[rev-vdW-DF2] NbV2B4 (space group Immm, No. 71): density of states within about 0.2 eV of the Fermi level = 0.400 states/eV per atom
[r²SCAN + SOC] VAgOF4 (space group P21/c, No. 14) (remark: The holes are so heavy that they may hop rather than move in bands, which the calculation assumes): undoped carriers of each sign (900 K) = 9.5e+16 per cm³
[r²SCAN+rVV10] SnCs2IBr3 (space group I4mm, No. 107): energy above hull = 12 meV/atom, cohesive energy = 3.04 eV/atom, density = 4.08 g/cm³, formation energy with spin-orbit coupling = -1.470 eV/atom
[r2SCAN meta-GGA] Zn6Mn (space group R-3m, No. 166): net magnetic moment = 0.00 μB per atom
[PET-OMAD-S+D3(BJ) (machine-learned potential)] TaTe2H (space group R3m): lowest optical phonon at the zone centre (negative if imaginary) = 112.5 cm⁻¹
[r2SCAN meta-GGA] Zn12Sm (space group I4/mmm, No. 139): mean phonon frequency (Sm) = 114 cm-1, mean phonon frequency (Zn) = 135 cm-1
[PBE0] hexagonal boron nitride, N_B–Be_B complex: binding energy (positive if they attract) (Be_B(0) + N_B(+1) → Be_B–N_B(+1)) = 2.37 eV, binding energy (positive if they attract) (Be_B(-1) + N_B(+1) → Be_B–N_B(0)) = 1.54 eV, binding energy (positive if they attract) (Be_B(-1) + N_B(0) → Be_B–N_B(-1)) = 0.24 eV
[PET-OMAD-S+D3(BJ) (machine-learned potential)] SbSeBr (space group P3m1): mean lattice thermal conductivity at 300 K = 2.363 W/(m K), lattice thermal conductivity across the c axis at 300 K = 2.941 W/(m K), lattice thermal conductivity along the c axis at 300 K = 1.208 W/(m K), mean lattice thermal conductivity at 300 K with a single isotope of each element = 2.382 W/(m K)